First-principles data

r2SCAN gives AgTa(BO3)2 (R-3) a cell volume V (hexagonal axes) of 337.2 Å³, a number of formula units Z of 3 and a volume per atom of 11.24 Å³. r2SCANh gives ordered BaHf0.25Ti0.75O3 (R-3m, rhombohedral) a unit cell volume (hexagonal axes, 60 atoms) of 837.0 Å³. PET-OMat-S (machine-learned potential) gives Ir2Mg3Si2Zn (P3m1, trigonal) a unit cell volume of 130.9 Å³, a number of formula units Z of 1 and a volume per atom of 16.36 Å³. r2SCAN+U predicts that Ag3F14Ti2 (P1, triclinic) has a unit cell volume (Z = 1) of 365.2 Å³. PBE gives B3FeTa2W (Cmcm, orthorhombic) a cell volume (Z = 4) of 305.8 Å³. PBEsol predicts that CuSb2Sm (P4/nmm, tetragonal) has a volume of the unit cell of 182.9 Å³ and a number of atoms in the cell of 8. HSE06+D3 predicts that Ga2GeTe (I-42d) has a unit-cell volume of 409.4 Å³, a number of atoms in the cell of 16 and a volume per atom of 25.59 Å³. r2SCAN gives Ga2GeO5 (C2/c, monoclinic) a unit-cell volume (Z = 4) of 303.4 Å³. PBE predicts that CuF8Pb (P-1, triclinic) has a unit cell volume (Z = 1) of 165.4 Å³. PBE gives MoSi3C4 (P3m1) a volume of the conventional unit cell of 89.10 Å³ and a number of atoms in the cell of 8. PBEsol predicts that CrRu5 (P-62m, hexagonal) has a unit-cell volume (Z = 1) of 77.99 Å³. r2SCAN gives Mo3Ni5 (Pmm2, orthorhombic) a cell volume V (8 atoms) of 99.07 Å³ and a volume per atom of 12.38 Å³.